the samarium bismuth oxide Sm2BiO2 (I4/mmm) was studied in r2SCAN meta-GGA, where its modulus of the oxygen nuclear quadrupole coupling e²Qq/h equals 0.568 MHz and its frequency of the uppermost O NQR line equals 0.170 MHz. Au2PdSn intermetallic (P4/mmm) was studied in r2SCAN meta-GGA, where its N(E_F) with SOC equals 0.43 per eV per atom.